RhYH6 [No. 166] by r2SCAN => unit cell volume (hexagonal axes) 196.8 Å³, number of atoms in the cell 24
W2TaAl [P42/mmc] by EAM (force field) => unit cell volume (8 atoms) 138.4 Å³
Ca2AgSi [Fm-3m] by HSE06 => unit cell volume (Z = 4) 384.5 Å³
In2SbBi [No. 115] by PBEsol => unit cell volume 145.1 Å³, number of atoms in the cell 4
Cs2Rb2OBr2 [I4/mmm] by r2SCAN => unit cell volume (14 atoms) 548.7 Å³
MoO5Se [No. 9] by r2SCAN+U => unit cell volume (28 atoms) 445.2 Å³
Ga3AgCa [No. 119] by PET-OMat-S (machine-learned potential) => unit cell volume (10 atoms) 205.8 Å³
Pd5IrAs [No. 123] by r2SCAN => unit cell volume (Z = 1) 109.1 Å³